* MnNiO3 (R3c): Boltzmann equation in r²SCAN+U (remark: without scattering by spins) κ_L,max/κ_L,min at 300 K from the r²SCAN+U phonon BTE 1.09, κ_lat along the lowest-conductivity axis (T = 300 K, BTE, r²SCAN+U) 26.04 W/m·K, average lattice thermal conductivity at 300 K (r2SCAN+U) 26.8 W/m·K
* orthorhombic chromium orthovanadate: Boltzmann equation in r²SCAN+U (remark: without scattering by spins) κ_L,max/κ_L,min at 300 K from the r²SCAN+U phonon BTE 1.11, κ_lat along the lowest-conductivity axis (T = 300 K, BTE, r²SCAN+U) 26.47 W/m·K, average lattice thermal conductivity at 300 K (r2SCAN+U) 28.3 W/m·K
* W2SrO6 (C2/m): Boltzmann equation in r²SCAN+U (remark: without scattering by spins) κ_L,max/κ_L,min at 300 K from the r²SCAN+U phonon BTE 1.94, κ_lat along the lowest-conductivity axis (T = 300 K, BTE, r²SCAN+U) 2.98 W/m·K, orientation-averaged phonon thermal conductivity at T = 300 K from r²SCAN+U Boltzmann transport calculations 4.67 W/m·K, r2SCAN+U direction-averaged lattice thermal conductivity κ_L for 50 nm grains at 300 K 3.0 W/m·K
* VMg3O4 (P2/c): Boltzmann equation in r²SCAN+U (remark: without scattering by spins) κ_L,max/κ_L,min at 300 K from the r²SCAN+U phonon BTE 1.34, κ_lat along the lowest-conductivity axis (T = 300 K, BTE, r²SCAN+U) 19.62 W/m·K, average lattice thermal conductivity at 300 K (r2SCAN+U) 23.22 W/m·K